{"compound": "LaTbMgGa", "space_group": "F-43m, #216", "method": "r²SCAN", "density [g/cm³]": 6.13, "energy above competing phases [meV/atom]": 75, "states at Fermi level [per eV per atom]": 0.66}